{"compound": "rhombohedral aluminum nickel sulfide Al3NiS6", "space_group": "#148", "method": "PET-OMat-S (machine-learned potential)", "volume of the conventional unit cell (hexagonal axes, Z = 3) [Å³]": 524.6}
{"compound": "tetragonal Ta-Ru-Pt compound TaRu2Pt", "space_group": "#123", "method": "r2SCAN", "volume of the conventional unit cell [Å³]": 59.00, "number of atoms in the cell": 4, "volume per atom [Å³]": 14.75}
{"compound": "trigonal Cd3HgS3Se", "space_group": "#156", "method": "PET-OMat-S+D3(BJ) (machine-learned potential)", "volume of the conventional unit cell [Å³]": 209.9, "number of formula units Z": 1}
{"compound": "Ta3Ag", "space_group": "Cmmm", "method": "PET-OMat-S (machine-learned potential)", "volume of the conventional unit cell [Å³]": 144.4, "number of formula units Z": 2}
{"compound": "monoclinic MoTiSe2Te2", "space_group": "#12", "method": "r²SCAN+D3(BJ)", "volume of the conventional unit cell [Å³]": 569.7, "number of atoms in the cell": 24}
{"compound": "orthorhombic cesium rubidium gold bromide Cs2Rb2AuBr3", "space_group": "#65", "method": "r²SCAN+D4", "volume of the conventional unit cell (Z = 2) [Å³]": 716.5, "volume per atom [Å³]": 44.78}
{"compound": "rutile NiF2", "method": "PBE", "volume of the conventional unit cell (6 atoms) [Å³]": 68.97}
{"compound": "tetragonal Y-Sc-Zn compound YScZn6", "space_group": "#123", "method": "MS0", "volume of the conventional unit cell (8 atoms) [Å³]": 131.2}
{"compound": "Zn3Ge2Te5", "space_group": "R3m", "method": "r²SCAN+rVV10", "volume of the conventional unit cell (hexagonal axes) [Å³]": 835.2, "number of atoms in the cell": 30}
{"compound": "triclinic I4BrCl", "space_group": "#1", "method": "r²SCAN+D3(BJ)", "volume of the conventional unit cell (12 atoms) [Å³]": 490.2}
{"compound": "tetragonal Ag-Al compound Ag5Al4", "space_group": "#139", "method": "PBEsol", "volume of the conventional unit cell [Å³]": 290.6, "number of formula units Z": 2}
{"compound": "Ti3Mn", "space_group": "Immm", "method": "PET-OMAD-S (machine-learned potential)", "volume of the conventional unit cell [Å³]": 116.8, "number of atoms in the cell": 8}